Simulation summary

| formula | space group | functional | remark | result |
|---|---|---|---|---|
| barium nickel chromium oxide Ba2NiCrO6 | P4/mmm | PBEsol | another spin order may be lower | magnetic moment 0.93 μB per formula unit |
| BaLa2FeO6 | R-3 | PBEsol | another spin order may be lower | total magnetic moment 2.0 μB/formula unit |
| ZnBe3MoN4 | R3m | r²SCAN | - | total magnetic moment 0.00 μB per formula unit |
| zirconium titanium vanadium sulfide ZrTiVS6 | P3m1 | r2SCAN+D3(BJ) | another spin order may be lower | net magnetic moment 1.01 μB/formula unit |